DFT results

LaYRh2In4 (space group C2/m) was studied in SCAN, where its D(E) averaged from about 0.4 eV below to about 0.4 eV above EF equals 0.462 states/eV per atom.

Ta3Te2 (space group #139) was studied in DFT-LDA, where its D(E) averaged from about 0.4 eV below to about 0.4 eV above EF equals 0.562 states/eV per atom.

A substitutional cadmium impurity at the rhodium site (Cd_Rh) (site 2 of 2) in NbRh (space group #51) (Cd doping level: 8.33%) was studied in r2SCAN+SOC, where its D(E) averaged from about 0.4 eV below to about 0.4 eV above EF equals 0.833 states/eV per atom.

FeIr3 (space group #123) was studied in HSE06 hybrid DFT, where its D(E) averaged from about 0.4 eV below to about 0.4 eV above EF equals 0.703 states/eV per atom and its maximum site-projected spin moment equals 3.644 Bohr magnetons.

Within MS-PBEl, a substitutional yttrium impurity at the hafnium site (Y_Hf) (site 2 of 3) in Hf3TaAl2C2 (space group #156) (on 1 of 12 sublattice sites) is found to have a D(E) averaged from about 0.4 eV below to about 0.4 eV above EF of 0.345 states/eV per atom.

Within GGA-PBEsol, Ba3Sn2S7 (space group #139) is found to have a D(E) averaged from about 0.4 eV below to about 0.4 eV above EF of 0.304 states/eV per atom, a polycrystalline shear modulus in the Voigt-Reuss-Hill approximation of 21.49 GPa, a Hill-averaged Young's modulus of 56.86 GPa, a stiffness matrix element C11 of 76.73 GPa, a stiffness matrix element C12 of 47.59 GPa and a stiffness matrix element C13 of 32.22 GPa.

Ni3Ag6Sn2Bi (space group #156) was studied in r2SCAN+rVV10, where its D(E) averaged from about 0.4 eV below to about 0.4 eV above EF equals 0.400 states/eV per atom.

B2 ZrRu (space group Pm-3m) was studied in WC, where its D(E) averaged from about 0.4 eV below to about 0.4 eV above EF equals 0.383 states/eV per atom.

MoCu (space group #62) was studied in HISS, where its D(E) averaged from about 0.4 eV below to about 0.4 eV above EF equals 0.448 states/eV per atom.

YZrB4 (space group #191) (periodic 1/1 multilayer) was studied in optB88-vdW, where its D(E) averaged from about 0.4 eV below to about 0.4 eV above EF equals 0.243 states/eV per atom.

GeSiC (space group #119) was studied in GFN1-xTB (tight binding), where its D(E) averaged from about 0.4 eV below to about 0.4 eV above EF equals 0.083 states/eV per atom.

Within r2SCAN meta-GGA, a substitutional cobalt impurity at the chromium site (Co_Cr) (site 1 of 2) in HfNb2Cr2N5 (space group #160) (on 1 of 8 sublattice sites) (remark: doubtful: the cells may differ in a second way, such as a distortion that only some of them made, so their differences needn't come from the stated change) is found to have a D(E) averaged from about 0.4 eV below to about 0.4 eV above EF of 0.303 states/eV per atom, a spin polarization near EF of 11.57 % and a total spin magnetic moment of the cell of 19.32 Bohr magnetons.